First-principles data

compound	space group	functional	remark	result
trigonal lead metaantimonate	P-31m, No. 162	PET-OMAD-S (machine-learned potential)	-	conventional cell volume (9 atoms) 132.7 Å³
tetragonal Mo2RuB2	P4/mbm, No. 127	DFT (r2SCAN)	-	conventional cell volume 109.9 Å³; number of formula units Z 2; volume per atom 10.99 Å³
hexagonal MgYZn4	P6/mmm, No. 191	DFT (PBEsol)	-	unit cell volume (Z = 1) 106.3 Å³
Nb2Co3Si	P63/mmc	DFT (PBE)	-	cell volume V (Z = 2) 154.7 Å³; volume per atom 12.89 Å³
CaAgP	P-62m	DFT (PBEsol)	-	conventional cell volume (Z = 3) 172.4 Å³
hexagonal Ta2NbP3	P-6, No. 174	revPBE	-	unit cell volume (6 atoms) 109.7 Å³
tetragonal Mg4In5Al	P4/m, No. 83	DFT (r2SCAN)	-	cell volume (10 atoms) 225.3 Å³; volume per atom 22.53 Å³
SrZn2In	R3m	DFT (PBEsol)	-	volume of the conventional unit cell (hexagonal axes) 292.2 Å³; number of atoms in the cell 12
Hf4RuAl	I422	mBEEF	-	volume of the conventional unit cell 227.8 Å³; number of formula units Z 2
LuMn2NiGa2	P-62m	DFT (PBE)	-	unit-cell volume (18 atoms) 286.7 Å³; volume per atom 15.93 Å³
monoclinic In2SeS	P21/m, No. 11	PBE+D3(BJ)	-	volume of the unit cell 196.5 Å³; number of formula units Z 2; volume per atom 24.57 Å³
tetragonal MgIn	P4/mmm, No. 123	PET-OMat-S (machine-learned potential)	doubtful: it relaxed to a cell whose proportions differ from the given one's by over 8%	volume of the unit cell (2 atoms) 46.94 Å³
KBCl4	Pmn21	DFT (PBE)	-	volume of the unit cell (Z = 2) 359.8 Å³
tetragonal Ti2Mo2Ru	I4/mmm, No. 139	DFT (r2SCAN)	-	cell volume V (10 atoms) 151.6 Å³; volume per atom 15.16 Å³
monoclinic ZrMoGe2Si2	C2/m, No. 12	DFT (r2SCAN)	-	volume of the unit cell (12 atoms) 191.2 Å³
tetragonal Al4C2SeS	I-4, No. 82	rev-vdW-DF2	-	volume of the conventional unit cell 255.8 Å³; number of formula units Z 2
Ni9In7Se4	R-3m	r2SCAN+rVV10	-	cell volume (hexagonal axes) 998.4 Å³; number of atoms in the cell 60; volume per atom 16.64 Å³
orthorhombic Ag5Pt5Sn2	Pmmm, No. 47	DFT (PBEsol)	-	cell volume (Z = 1) 198.9 Å³; volume per atom 16.58 Å³
cubic Nb3W5	Im-3m, No. 229	OFR2	-	cell volume 261.7 Å³; number of formula units Z 2; volume per atom 16.36 Å³
orthorhombic TiSnSi2O8	Immm, No. 71	DFT (PBEsol)	-	volume of the unit cell 228.9 Å³; number of atoms in the cell 24
monoclinic FeV2S4	C2/m, No. 12	hybrid DFT (HSE06)	doubtful: the cell isn't fully relaxed	conventional cell volume (14 atoms) 240.4 Å³; volume per atom 17.17 Å³
rhombohedral NiMo3	R-3m, No. 166	DFT (PBE)	-	unit cell volume (hexagonal axes) 176.6 Å³; number of formula units Z 3
monoclinic KBr2(ClO2)	C2, No. 5	DFT (r2SCAN)	-	volume of the unit cell (12 atoms) 342.5 Å³
Sc4Zn3CdSn4	Imm2	PET-OMAD-S (machine-learned potential)	-	volume of the unit cell 477.1 Å³; number of formula units Z 2
zinc blende boron arsenide	-	DFT (PBEsol)	-	unit cell volume (8 atoms) 108.5 Å³
tetragonal ZrPt2Cu	I4/mmm, No. 139	DFT (r2SCAN)	-	volume of the conventional unit cell (Z = 2) 125.5 Å³
diboron trisulfide-I	-	PBE0	-	unit-cell volume (Z = 8) 998.4 Å³
orthorhombic Y11Al20RuO48	F222, No. 22	DFT (r2SCAN)	-	unit cell volume 3453 Å³; number of atoms in the cell 320
orthorhombic Ti3In	Pmmn, No. 59	DFT (r2SCAN)	-	cell volume V 144.1 Å³; number of formula units Z 2
YAu3Zn2	Pmmn	DFT (r2SCAN)	-	unit cell volume (Z = 4) 439.2 Å³
trigonal Mg2Cu3Sb	P-3m1, No. 164	PET-MAD-S 1.6 (machine-learned potential)	-	unit cell volume 95.64 Å³; number of atoms in the cell 6
cubic RuNi2Ge	Fm-3m, No. 225	DFT (PBE)	-	unit cell volume 200.0 Å³; number of formula units Z 4; volume per atom 12.50 Å³